Simulation summary

crystal, symmetry, functional, result
Mg24InAl15N32, P1, r2SCANh, conventional cell volume (72 atoms) 783.4 Å³; volume per atom 10.88 Å³
Pd2InAs, Pmn21, PET-MAD-S 1.6 (machine-learned potential), conventional cell volume 141.3 Å³; number of formula units Z 2
BaSr2CaSb2O, I4mm, PBEsol, conventional cell volume (14 atoms) 422.8 Å³
ZnAg, Fd-3m, vdW-DF3-opt2, conventional cell volume (32 atoms) 506.3 Å³